{"compound": "orthorhombic Mg4HfN4", "space_group": "Pnnm", "method": "PET-MAD, harmonic, at constant volume, on a structure that the potential relaxed and DFT didn't", "harmonic heat capacity at 298 K by a learned potential [J/(mol K)]": 167.4}
{"compound": "monoclinic Fe3CoB4", "space_group": "Pm", "method": "a learned potential, harmonic, at constant volume, on a structure that the potential relaxed and DFT didn't", "harmonic heat capacity at 298 K by a learned potential [J/(mol K)]": 144.0}
{"compound": "rhombohedral BaLaO2", "space_group": "R-3m", "method": "PET-MAD, harmonic, at constant volume, on a structure that the potential relaxed and DFT didn't", "harmonic heat capacity at 298 K by a learned potential [J/(mol K)]": 93.2}
{"compound": "orthorhombic MgAlPO", "space_group": "Pnma", "method": "PET-MAD, harmonic, at constant volume, on a structure that the potential relaxed and DFT didn't", "harmonic heat capacity at 298 K by a learned potential [J/(mol K)]": 79.2}
{"compound": "monoclinic InRhTiO5", "space_group": "P2_1/c", "method": "PET-MAD, harmonic, at constant volume, on a structure that the potential relaxed and DFT didn't", "harmonic heat capacity at 298 K by a learned potential [J/(mol K)]": 151.2}
{"compound": "orthorhombic TaMnSi2", "space_group": "Cmmm", "method": "PET-OMat, harmonic, at constant volume, on a structure that the potential relaxed and DFT didn't", "harmonic heat capacity at 298 K by a learned potential [J/(mol K)]": 86.4}
{"compound": "cubic Ba2MgWO6", "space_group": "Fm-3m", "system": "element: Mg", "method": "a learned potential, harmonic, at constant volume, without any electrons' part, on a structure that the potential relaxed and DFT didn't", "harmonic heat capacity at 298 K by a learned potential [J/(mol K)]": 197}
{"compound": "rhombohedral AuAlSiO4", "space_group": "R3c", "method": "a learned potential, harmonic, at constant volume, without any electrons' part, on a structure that the potential relaxed and DFT didn't", "harmonic heat capacity at 298 K by a learned potential [J/(mol K)]": 117.6}
{"compound": "PdSn4", "space_group": "Ccce", "method": "a learned potential, harmonic, at constant volume, without any electrons' part, on a structure that the potential relaxed and DFT didn't", "harmonic heat capacity at 298 K by a learned potential [J/(mol K)]": 122.0}
{"compound": "monoclinic LaGa3O6", "space_group": "C2/c", "method": "PET-MAD, harmonic, at constant volume, on a structure that the potential relaxed and DFT didn't", "harmonic heat capacity at 298 K by a learned potential [J/(mol K)]": 192}
{"compound": "LaAg4Cd7", "space_group": "I41/a", "system": "element: La", "method": "a learned potential, harmonic, at constant volume, without any electrons' part, on a structure that the potential relaxed and DFT didn't", "harmonic heat capacity at 298 K by a learned potential [J/(mol K)]": 293}
{"compound": "Ti4C", "space_group": "C2/m", "method": "PET-MAD, harmonic, at constant volume, on a structure that the potential relaxed and DFT didn't", "harmonic heat capacity at 298 K by a learned potential [J/(mol K)]": 104.0}
{"compound": "orthorhombic BaY2O4", "space_group": "Pnma", "method": "a learned potential, harmonic, at constant volume, without any electrons' part, on a structure that the potential relaxed and DFT didn't", "harmonic heat capacity at 298 K by a learned potential [J/(mol K)]": 146.3}
{"compound": "triclinic SrLa8Zr7N16", "space_group": "P-1", "method": "a learned potential, harmonic, at constant volume, without any electrons' part, on a structure that the potential relaxed and DFT didn't", "harmonic heat capacity at 298 K by a learned potential [J/(mol K)]": 666}
{"compound": "tetragonal Zn5SeS4", "space_group": "I-4", "method": "a learned potential, harmonic, at constant volume, without any electrons' part, on a structure that the potential relaxed and DFT didn't", "harmonic heat capacity at 298 K by a learned potential [J/(mol K)]": 226}
{"compound": "monoclinic CaCSbF", "space_group": "Pm", "method": "PET-MAD, harmonic, at constant volume, on a structure that the potential relaxed and DFT didn't", "harmonic heat capacity at 298 K by a learned potential [J/(mol K)]": 78.4}
{"compound": "ScRuMoO6", "space_group": "P-421m", "method": "PET-MAD, harmonic, at constant volume, on a structure that the potential relaxed and DFT didn't", "harmonic heat capacity at 298 K by a learned potential [J/(mol K)]": 170.1}
{"compound": "Hf2(CN2)N2", "space_group": "P-3m1", "method": "a learned potential, harmonic, at constant volume, without any electrons' part, on a structure that the potential relaxed and DFT didn't", "harmonic heat capacity at 298 K by a learned potential [J/(mol K)]": 118.3}
{"compound": "rhombohedral La5Bi3Al8O24", "space_group": "R3", "method": "a learned potential, harmonic, at constant volume, on a structure that the potential relaxed and DFT didn't", "harmonic heat capacity at 298 K by a learned potential [J/(mol K)]": 744}
{"compound": "orthorhombic NaLi3Be2F8", "space_group": "Ima2", "system": "element: Li", "method": "a learned potential, harmonic, at constant volume, on a structure that the potential relaxed and DFT didn't", "harmonic heat capacity at 298 K by a learned potential [J/(mol K)]": 266}
{"compound": "triclinic BNSO3F4", "space_group": "P1", "method": "a learned potential, harmonic, at constant volume, on a structure that the potential relaxed and DFT didn't", "harmonic heat capacity at 298 K by a learned potential [J/(mol K)]": 177}
{"compound": "monoclinic GdIn2O4", "space_group": "Cm", "method": "PET-OMat, harmonic, at constant volume, on a structure that the potential relaxed and DFT didn't", "harmonic heat capacity at 298 K by a learned potential [J/(mol K)]": 147.7}
{"compound": "monoclinic SnMo2O5", "space_group": "P2_1/c", "method": "PET-MAD, harmonic, at constant volume, on a structure that the potential relaxed and DFT didn't", "harmonic heat capacity at 298 K by a learned potential [J/(mol K)]": 157.6}
{"compound": "Au2TiSi", "space_group": "Pmmn", "method": "PET-MAD, harmonic, at constant volume, on a structure that the potential relaxed and DFT didn't", "harmonic heat capacity at 298 K by a learned potential [J/(mol K)]": 91.2}
{"compound": "MgPd2Sb", "space_group": "Fm-3m", "method": "a learned potential, harmonic, at constant volume, without any electrons' part, on a structure that the potential relaxed and DFT didn't", "harmonic heat capacity at 298 K by a learned potential [J/(mol K)]": 95.6}
{"compound": "tetragonal SrRuO4", "space_group": "I4_1/a", "method": "a learned potential, harmonic, at constant volume, without any electrons' part, on a structure that the potential relaxed and DFT didn't", "harmonic heat capacity at 298 K by a learned potential [J/(mol K)]": 118.8}
{"compound": "orthorhombic Ca3RuInP4", "space_group": "Cmc2_1", "method": "PET-MAD, harmonic, at constant volume, on a structure that the potential relaxed and DFT didn't", "harmonic heat capacity at 298 K by a learned potential [J/(mol K)]": 205.2}
{"compound": "tetragonal ZrAsF", "space_group": "P4/nmm", "method": "PET-MAD, harmonic, at constant volume, on a structure that the potential relaxed and DFT didn't", "harmonic heat capacity at 298 K by a learned potential [J/(mol K)]": 68.7}
{"compound": "Ti2(CN2)N2", "space_group": "P-3m1", "method": "PET-MAD, harmonic, at constant volume, on a structure that the potential relaxed and DFT didn't", "harmonic heat capacity at 298 K by a learned potential [J/(mol K)]": 114.8}
{"compound": "tetragonal SrO2", "space_group": "I4/mmm", "observed": "heat capacity 16.5 cal/(mol K) (298.15 K)", "method": "a learned potential, harmonic, at constant volume, without any electrons' part, on a structure that the potential relaxed and DFT didn't", "harmonic heat capacity at 298 K by a learned potential [J/(mol K)]": 63.6}
{"compound": "trigonal Mg5P2Te2", "space_group": "P-3m1", "method": "PET-MAD, harmonic, at constant volume, on a structure that the potential relaxed and DFT didn't", "harmonic heat capacity at 298 K by a learned potential [J/(mol K)]": 206.1}
{"compound": "tetragonal TiTc2Ru2Si3", "space_group": "I-42d", "method": "a learned potential, harmonic, at constant volume, without any electrons' part, on a structure that the potential relaxed and DFT didn't", "harmonic heat capacity at 298 K by a learned potential [J/(mol K)]": 177.6}